DFT results

1. Ag1 Co6 Ni1 (space group No. 187): EAM (force field) unit cell volume 95.81 Å³, number of formula units Z 1